With r2SCAN+U, we obtain for Ba2LuFeO6 (barium lutetium iron oxide) (space group Fm-3m) (at 600 K) a cubic anharmonicity of the forces at classical thermal amplitudes as a percentage of the harmonic term of 21, a percentage share of four-phonon interactions in the scattering of heat-conducting phonons of 10 and a tunnelling contribution as a percentage of thermal conductivity of 9.